monoclinic Co₂PdPt₂ (C2/m, No. 12) / DFT (r2SCAN) / conventional cell volume 137.9 Å³ / number of atoms in the cell 10